First-principles data

paracostibite (CoSbS) by DFT (r2SCAN) => mean Bader basin volume (Co) 11.5 Å³, mean Bader basin volume (Sb) 20.5 Å³, mean Bader basin volume (S) 18.5 Å³
ZrCu4ZnAl2 (space group R-3m) by DFT (r2SCAN) => mean Bader basin volume (Zr) 14.4 Å³, mean Bader basin volume (Cu) 16.9 Å³, mean Bader basin volume (Zn) 12.3 Å³, mean Bader basin volume (Al) 9.1 Å³
Ca2Ir2InAl3 (space group Cm) by DFT (r2SCAN) => mean Bader basin volume (Ca) 14.2 Å³, mean Bader basin volume (Ir) 37.1 Å³, mean Bader basin volume (In) 24.9 Å³, mean Bader basin volume (Al) 12.3 Å³
VNiRuGa (space group I4̄m2, tetragonal) by DFT (r2SCAN) => mean Bader basin volume (V) 9.5 Å³, mean Bader basin volume (Ni) 12.2 Å³, mean Bader basin volume (Ru) 16.9 Å³, mean Bader basin volume (Ga) 12.0 Å³
Cs₂BaI₂Cl₂ (space group I4/mmm, tetragonal) by r2SCAN+rVV10 => mean Bader basin volume (Cs) 43.9 Å³, mean Bader basin volume (Ba) 26.3 Å³, mean Bader basin volume (I) 64.7 Å³, mean Bader basin volume (Cl) 38.1 Å³
Cu3O2(PO4) (space group Cmc21) by DFT (r2SCAN) => mean Bader basin volume (Cu) 10.3 Å³, mean Bader basin volume (P) 2.9 Å³, mean Bader basin volume (O) 13.6 Å³
CsBe₂VF₈ (space group R3̄, rhombohedral) by r2SCAN+U => mean Bader basin volume (Cs) 37.2 Å³, mean Bader basin volume (Be) 1.3 Å³, mean Bader basin volume (V) 7.7 Å³, mean Bader basin volume (F) 15.7 Å³
LiMgBeH₅ (space group C2/c, monoclinic) by DFT (r2SCAN) => mean Bader basin volume (Li) 3.9 Å³, mean Bader basin volume (Mg) 5.6 Å³, mean Bader basin volume (Be) 2.1 Å³, mean Bader basin volume (H) 12.2 Å³
CsNpV₂O₈ (space group C2/m, monoclinic) by r2SCAN+U => mean Bader basin volume (Cs) 37.5 Å³, mean Bader basin volume (Np) 15.4 Å³, mean Bader basin volume (V) 7.9 Å³, mean Bader basin volume (O) 18.8 Å³
Ag₂In₂Te₃Se (space group C2, monoclinic) by r2SCAN+rVV10 => mean Bader basin volume (Ag) 25.1 Å³, mean Bader basin volume (In) 23.8 Å³, mean Bader basin volume (Te) 41.3 Å³, mean Bader basin volume (Se) 33.5 Å³
FeCo₄Zn (space group Cmmm, orthorhombic) by DFT (r2SCAN) => mean Bader basin volume (Fe) 11.2 Å³, mean Bader basin volume (Co) 11.5 Å³, mean Bader basin volume (Zn) 11.2 Å³
MoAuAl2 (space group P4/mmm) by DFT (r2SCAN) => mean Bader basin volume (Mo) 21.2 Å³, mean Bader basin volume (Au) 24.3 Å³, mean Bader basin volume (Al) 7.7 Å³
Rb₃FeS₃ (space group P2₁/c, monoclinic) by r2SCAN+rVV10 => mean Bader basin volume (Rb) 28.5 Å³, mean Bader basin volume (Fe) 11.9 Å³, mean Bader basin volume (S) 36.5 Å³
Ho₂SbO₂ (space group I4/mmm, tetragonal) by DFT (r2SCAN) => mean Bader basin volume (Ho) 14.8 Å³, mean Bader basin volume (Sb) 41.4 Å³, mean Bader basin volume (O) 12.4 Å³
H₁₄B₁₂O₁₂ (space group P2₁/c, monoclinic) by r2SCAN+rVV10 => mean Bader basin volume (H) 1.6 Å³, mean Bader basin volume (B) 5.5 Å³, mean Bader basin volume (O) 15.5 Å³
CuAu-ordered CuInS₂ (space group P4̄m2, tetragonal) by DFT (r2SCAN) => mean Bader basin volume (Cu) 14.3 Å³, mean Bader basin volume (In) 18.8 Å³, mean Bader basin volume (S) 25.9 Å³
LaRh5SbP2 (space group P4/mmm) by DFT (r2SCAN) => mean Bader basin volume (La) 21.9 Å³, mean Bader basin volume (Rh) 18.9 Å³, mean Bader basin volume (Sb) 18.1 Å³, mean Bader basin volume (P) 15.3 Å³
Ca₂As (space group I4/mmm, tetragonal) by r2SCAN+rVV10 => mean Bader basin volume (Ca) 15.9 Å³, mean Bader basin volume (As) 44.5 Å³
Sc₂ZrCuO (space group P4/mmm, tetragonal) by DFT (r2SCAN) => mean Bader basin volume (Sc) 12.1 Å³, mean Bader basin volume (Zr) 17.9 Å³, mean Bader basin volume (Cu) 28.6 Å³, mean Bader basin volume (O) 10.8 Å³
Sc6TiS8 (space group Fm-3m) by DFT (r2SCAN) => mean Bader basin volume (Sc) 10.4 Å³, mean Bader basin volume (Ti) 10.7 Å³, mean Bader basin volume (S) 25.4 Å³
VW₂B₄ (space group Immm, orthorhombic) by DFT (r2SCAN) => mean Bader basin volume (V) 8.2 Å³, mean Bader basin volume (W) 12.8 Å³, mean Bader basin volume (B) 7.8 Å³
ScFeRh₄Ga₂ (space group P4/mmm, tetragonal) by DFT (r2SCAN) => mean Bader basin volume (Sc) 9.2 Å³, mean Bader basin volume (Fe) 10.2 Å³, mean Bader basin volume (Rh) 17.3 Å³, mean Bader basin volume (Ga) 12.0 Å³
Ag₄GaAl (space group P1̄, triclinic) by DFT (r2SCAN) => mean Bader basin volume (Ag) 18.0 Å³, mean Bader basin volume (Ga) 16.0 Å³, mean Bader basin volume (Al) 11.9 Å³
CaSn(H2PO2)6 (space group R-3) by r2SCAN+rVV10 => mean Bader basin volume (Ca) 12.0 Å³, mean Bader basin volume (Sn) 9.5 Å³, mean Bader basin volume (H) 9.7 Å³, mean Bader basin volume (P) 4.8 Å³, mean Bader basin volume (O) 17.5 Å³